Computed values

When electron carriers in β-Sr₂SiO₄ is calculated with r2SCAN + spin-orbit coupling, the Seebeck coefficient at 900 K and a carrier concentration of 1e+18 cm⁻³ is -533 μV/K, the Seebeck coefficient at 900 K and a carrier concentration of 1e+19 cm⁻³ is -336 μV/K and the Seebeck coefficient at 900 K and a carrier concentration of 1e+20 cm⁻³ is -155 μV/K.

When Sr₂VN₃ (strontium vanadium nitride) (#64) is calculated with r2SCAN, the m*_DOS (electrons) is 1.1 m0, the effective conduction band density of states (300 K) is 3e+19 cm⁻³, the splitting between the lowest and second-lowest conduction bands is 0.13 eV, the hole effective mass is 1.0 m0, the density of states effective mass of holes is 2.4 m0 and the hole effective density of states (Nv) at room temperature is 9.4e+19 cm⁻³.

We ran r2SCAN+rVV10 on CoTi2Te5 (P-1) and found that its ΔE_f is -0.59 eV per atom.

When the Ti-Ir-Ga compound Ti₆Ir₇Ga₁₆ (#225) is calculated with r2SCAN, with independent particles, the film extinction coefficient at 365 nm is 2.03 and the n_film(365 nm) is 2.37.

When MnSnTaS₆ (manganese tin tantalum sulfide) (#156) is calculated with optPBE-vdW, the calculated band gap is 0.00 eV.

We ran r2SCAN on gamma-CaP₂O₆ (#9) (remark: signs depend on the cell's orientation) and found that its linear electro-optic coefficient r23 is 0.25 pm/V, its linear electro-optic coefficient r53 is 0.23 pm/V, its linear electro-optic coefficient r11 is -0.19 pm/V, its linear electro-optic coefficient r42 is -0.19 pm/V, its linear electro-optic coefficient r21 is -0.16 pm/V and its linear electro-optic coefficient r51 is 0.13 pm/V.

When VRuCoSi₃ (vanadium ruthenium cobalt silicide) (#160) ((0001) biaxial strain, ε = -1%) is calculated with r2SCAN, the calculated band gap is 0.00 eV.

We ran r2SCAN on Zn2HfO4 (C2/m) and found that its lattice thermal conductivity κ_a at room temperature from r2SCAN BTE calculations is 8.44 W/mK, its component of the lattice thermal conductivity tensor along b at room temperature (DFT-r2SCAN, BTE) is 16.76 W/mK, its κ_L along c at room temperature (r2SCAN-BTE) is 12.33 W/mK, its phonon mean free path at 50% cumulative lattice thermal conductivity at room temperature (BTE, r2SCAN) is 74.1 nm, its direction-averaged phonon thermal conductivity of the isotopically pure crystal at room temperature from the Boltzmann transport equation with r2SCAN is 12.54 W/mK and its τ_4ph⁻¹/τ_tot⁻¹ for heat-carrying modes (r2SCAN-BTE, T = 300 K) is 7.7 %.

We ran r2SCAN+U shifted to the HSE06 gap on Rb₂PbCoO₄ (rubidium lead cobalt oxide) (#82) and found that its calculated onset energy in excess of the band gap E_g is 0.26 eV, its optical absorption edge at 10 μm⁻¹ (direct transitions only) is 2.30 eV, its linear absorption coefficient (direct transitions, 589 nm) is 6.4 per μm and its η_max of an ideal 0.5 μm thick solar cell (direct transitions only) is 24.3 %.

We ran AMSET (on r2SCAN's bands) on B₂O₃-I (wavelength: 248, thickness: 2000, diameter: 50, bias: 3, gap: HSE06, bands: semilocal, hole mobility: 0.31) (remark: with an input set by hand) and found that its electron drift mobility in the photodiode is 12.7 cm²/Vs.

We ran r2SCAN on La₃BeCrS₇ (lanthanum beryllium chromium sulfide) (#173) and found that its energy offset ΔE to the next same-spin valence band is 0.03 eV.

We ran r2SCAN on MgZnO2 (P3m1) and found that its convex hull distance ΔE_hull is 53 meV per atom, its atomisation energy per atom is 4.47 eV per atom and its ρ is 4.28 g cm⁻³.

When BaPd₃Sb (barium palladium antimonide) (#74) is calculated with r2SCAN, the resistivity–mean free path product along the worst axis is 38.0 ×10⁻¹⁶ Ω m².

We ran r2SCAN on La8Mg2Al (C2/m) and found that its electronic DOS at the Fermi energy is 1.03 per eV per atom.

We ran r2SCAN + spin-orbit coupling on electron carriers in Zn₃Al₂Se₆ (zinc aluminum selenide) (#146) and found that its Seebeck coefficient at 900 K and a carrier concentration of 1e+18 cm⁻³ is -420 μV/K, its Seebeck coefficient at 900 K and a carrier concentration of 1e+19 cm⁻³ is -230 μV/K and its Seebeck coefficient at 900 K and a carrier concentration of 1e+20 cm⁻³ is -98 μV/K.

We ran r2SCAN+D3(BJ) on BiSbAs2 (R3m) (-1% uniaxial strain along [1-100]) and found that its wavenumber of the lowest-lying optical phonon at the Brillouin zone centre (negative if imaginary) is 45.34 1/cm.

When Zn₄Zr₃TiN₈ (zinc zirconium titanium nitride) (#156) is calculated with r2SCAN, the volume is 11.9 A^3/atom.

We ran r2SCAN on Sr2Pt3 (Cmce) and found that its C44 is 33.5 GPa, its C55 is 56.9 GPa and its C66 is 27.0 GPa.

When BaCu5Ga7 (Imm2) is calculated with r2SCAN, the R at λ = 450 nm is 67 %, the R at λ = 550 nm is 69 %, the R at λ = 633 nm is 70 % and the R at λ = 650 nm is 70 %.

We ran r2SCAN on HfNi9Zn2 (P4/mmm) and found that its principal EFG component V_zz at the Hf site is 0.95 ×10²¹ V/m², its electric field gradient asymmetry η at the hafnium nucleus is 0.00, its Hf quadrupolar coupling constant C_Q (absolute value) is 77.3 MHz, its max. NQR freq. (Hf) is 16.6 MHz, its principal EFG component V_zz at the Zn site is 0.18 ×10²¹ V/m² and its electric field gradient asymmetry η at the zinc nucleus is 0.00.

We ran r2SCAN+U on CsK₄Pu₃O₁₂ (cesium potassium plutonium oxide) (#12) and found that its total spin moment (SOC included) is 2.82 μB per formula unit.

When Im-3m Mo(110) on P63/mmc Lu(0001), fit 2 is calculated with r2SCAN+rVV10, the work of separation W_sep is 3.82 J m⁻², the closest atomic contact across the interface is 2.77 Å and the work function difference (Mo minus Lu) is 1.22 eV.

When zinc-blende GeSi (#216) is calculated with r2SCAN+rVV10, the calculated E_g^dir is 2.22 eV.

When Sn₅S₂Se₂Te (#160) ((10-10) biaxial strain, ε = +0.8%) is calculated with HSE06, the volume is 27.6 A^3/atom.